Calculated properties

URuAl (space group P-62m) | DFT (r2SCAN) | absorption cross section per unit volume of a small sphere in water from 400 to 700 nm: 11 μm²/μm³ | absorption cross section per unit volume of a small sphere in water from 700 to 1350 nm: 4.4 μm²/μm³
HfNbRu2 (space group Fm-3m) | DFT (r2SCAN) | absorption cross section per unit volume of a small sphere in water from 400 to 700 nm: 8.2 μm²/μm³ | absorption cross section per unit volume of a small sphere in water from 700 to 1350 nm: 5.8 μm²/μm³
Ga2Zn2La (space group I4/mmm, no. 139) | DFT (r2SCAN) | absorption cross section per unit volume of a small sphere in water from 400 to 700 nm: 12 μm²/μm³ | absorption cross section per unit volume of a small sphere in water from 700 to 1350 nm: 5.4 μm²/μm³
NdPd2Si2 (space group I4/mmm) | DFT (r2SCAN) | absorption cross section per unit volume of a small sphere in water from 400 to 700 nm: 27 μm²/μm³ | absorption cross section per unit volume of a small sphere in water from 700 to 1350 nm: 6.1 μm²/μm³
Zr4C2BiS (space group P-6m2, no. 187) | DFT (r2SCAN) | absorption cross section per unit volume of a small sphere in water from 400 to 700 nm: 20 μm²/μm³ | absorption cross section per unit volume of a small sphere in water from 700 to 1350 nm: 5.0 μm²/μm³
ZrHfSc3 (space group C2/m, no. 12) | DFT (r2SCAN) | absorption cross section per unit volume of a small sphere in water from 400 to 700 nm: 16 μm²/μm³ | absorption cross section per unit volume of a small sphere in water from 700 to 1350 nm: 5.6 μm²/μm³
Ir6TaMg5 (space group Immm, no. 71) | DFT (r2SCAN) | absorption cross section per unit volume of a small sphere in water from 400 to 700 nm: 16 μm²/μm³ | absorption cross section per unit volume of a small sphere in water from 700 to 1350 nm: 6.6 μm²/μm³
copper sesquioxide (space group Cmmm, no. 65) | DFT (r2SCAN) | absorption cross section per unit volume of a small sphere in water from 400 to 700 nm: 23 μm²/μm³ | absorption cross section per unit volume of a small sphere in water from 700 to 1350 nm: 7.5 μm²/μm³